Calculated properties

We ran r2SCAN+rVV10 on MnNa6Se4 in P6_3mc and found that its paramagnetic Curie–Weiss temperature is -11 K.
We ran r2SCAN on As2La2Y in P4/mbm and found that its paramagnetic Curie–Weiss temperature is 63 K.
We ran r2SCAN+U on F6MnZn2 in R3 and found that its paramagnetic Curie–Weiss temperature is -1.5 K.
When Cl6KMnNa2 in P1 is calculated with r2SCAN+U+rVV10, the paramagnetic Curie–Weiss temperature is 2.9 K.
When F6KMoZn in Imma is calculated with r2SCAN+U, the paramagnetic Curie–Weiss temperature is -1.9 K.
We ran r2SCAN on RhSc6Se2 in P-62m and found that its paramagnetic Curie–Weiss temperature is 12 K.
When AgCoPO4 in P-1 is calculated with r2SCAN+U, the paramagnetic Curie–Weiss temperature is -16 K.
When InMg4Sc3 in Immm is calculated with r2SCAN, the paramagnetic Curie–Weiss temperature is 149 K.
We ran r2SCAN+U on Cl11Nb3RbV in Pnma and found that its paramagnetic Curie–Weiss temperature is 6.4 K.